Simulation summary

* MoAlAc2O6 [Fm-3m]: r2SCAN cell volume per atom 12.6 Å³/atom
* ZrMo2CN2 [P3m1]: PET-OMat-S (machine-learned potential) Voigt–Reuss–Hill shear modulus 75.89 GPa, aggregate Young's modulus Y (VRH) 208.5 GPa, elastic tensor component C11 444.1 GPa, elastic tensor component C12 183.1 GPa, elastic tensor component C13 215.0 GPa, elastic tensor component C33 370.2 GPa